Simulation summary

r2SCAN+U predicts that MnF2 (#205) has a formation energy of -2.94 eV/atom. Experimentally, MnF2 (P42/mnm) has a formation enthalpy of -803 kJ/mol (298 K).
MACE-MPA-0 (machine-learned potential) gives ScNi4Ga (#65) a formation energy of -0.44 eV/atom.
PET-OMAD-S (machine-learned potential) gives In4MgS3 (#13) a formation energy of -0.32 eV/atom.
r²SCAN predicts that BiSc6Se3 (P21/m) has a formation energy of -1.20 eV/atom.